DFT results

Formula	Symmetry	Method	Result
Fm-3m Li3Sb(100) on Fm-3m MgO(100)	-	r2SCAN+rVV10	work of separation 0.777 J/m²; shortest distance across 1.93 Å; interface dipole 0.660 eV
MgIrP	Pnma	DFT-r2SCAN	permittivity at 633 nm (ε1) 2.3; permittivity at 633 nm (ε2) 15